- Ca4Ba (Immm, #71): DFT-r2SCAN net magnetic moment μ 0.1 μ_B/atom
- cubic YPt3(111)/hexagonal MoSe2(0001) junction: r2SCAN+rVV10 (remark: this method failed a lab check: work of separation) interfacial work of separation 1.17 J/m²
- ThCrBaN4 (P21/m, #11): DFT-r2SCAN nearest-neighbour Cr–N distance 1.71 Å, nearest-neighbour Th–N distance 2.42 Å, nearest-neighbour Ba–N distance 2.87 Å
- Cr3Si-type PtV3, +1.5% uniaxial strain along [110]: DFT-HSE06 softest optical mode frequency at q = 0 (negative if unstable) 115.0 1/cm
- FeBeF5 (Pnma, #62): r2SCAN+U energy above the convex hull 27 meV per atom, crystal density 2.67 g/cm^3
- monoclinic HfO2, lutetium–strontium defect pair (Lu_Hf–Sr_Hf): DFT-r2SCAN (remark: the host may rearrange around Lu_Hf–Sr_Hf(0); the host may rearrange around Lu_Hf–Sr_Hf(-1)) trap level E_t − E_v (0/-) 0.15 eV
- AgAsO4 (C2/c): DFT-r2SCAN bulk elastic modulus 28 GPa
- Fe3NbV2(PO4)6 (R3): r2SCAN+U shifted to the HSE06 gap n(0) 1.90, clamped-ion dielectric permittivity ε(∞) 3.59, 589 nm refractive index 1.75, optical birefringence (λ → ∞) 0.205, birefringence Δn at 589 nm 0.378, threshold energy for direct absorption of 1 per micrometer 1.76 eV